Computed values

crystal & space group & theory & long-wavelength limit of the optical refractive index n_∞ & high-frequency dielectric constant & refractive index n (λ = 589 nm) & birefringence in the long-wavelength limit & birefringence Δn at 589 nm & constringence \\
\hline
C₁₄H₂₀ClN & P2₁ & r2SCAN+rVV10 shifted to the HSE06 gap & 1.69 & 2.84 & 1.71 & 0.086 & 0.097 & 35 \\